First-principles data

## Hf10VSb5 (I422), 121Sb Mössbauer spectrum
r²SCAN results
mean isomer shift δ with respect to InSb: 2.52 mm/s

## MnSb2Se4 (C2/m), 121Sb Mössbauer spectrum
r2SCAN+rVV10 results
mean isomer shift δ with respect to InSb: -6.28 mm/s